kotulskite (PdTe), -0.75% biaxial strain in the (0001) plane by PBEsol => computed band gap 0.00 eV [experiment: unstrained PdTe (NiAs type, P63/mmc): band gap 0 eV (a metal, no gap)]
Br2 Li1 Na1 in P4/mmm by r²SCANh => computed band gap 5.99 eV
GeO2 in I41/amd by LDA => computed band gap 2.66 eV [experiment: GeO2 (amorphous): optical gap 5.63 eV]
Cl1 I3 Zn2 in P222₁ by HSE06 => computed band gap 4.23 eV
As1 Ba1 Li1 in P6̄m2 by HSEsol => computed band gap 1.13 eV
K3 Mn2 O8 in R3̄m by r²SCAN+U => computed band gap 0.00 eV
Ag1 Bi1 F5 in C2/c by r²SCAN+D4 => computed band gap 0.66 eV
Sr2Ge2TeO9 in I222 by r²SCAN => computed band gap 2.44 eV
Al1 Li1 N4 W2 in P3̄m1 by DD-r²SCANH with spin-orbit coupling => computed band gap 0.90 eV
zinc-blende CdS, at 4 GPa by LDA => computed band gap 0.98 eV [experiment: CdS (zincblende, F-43m) at ambient pressure: band gap 2.4 eV (300 K, direct)]
O6 Rb2 Ti1 W1 in R3m by HSE06 => computed band gap 3.92 eV
β-cristobalite SiO₂ in I4̄2d, at 8 GPa by HSE06@PBE => computed band gap 8.35 eV [experiment: SiO2 (phase not stated) at ambient pressure: band gap 9.0 eV (300 K)]
MgO in Fm-3m, -1.5% biaxial strain in the (001) plane, other dimensions held by HSE06 => computed band gap 6.73 eV [experiment: unstrained MgO (rock salt, Fm-3m): band gap 7.7 eV]
CsYNiF6 in F-43m by r²SCAN+U => computed band gap 5.50 eV
Lu4Se5 in I4/m by r²SCAN => computed band gap 0.00 eV
Ag1 Lu1 Te2 in R3̄m by HSE06 => computed band gap 1.47 eV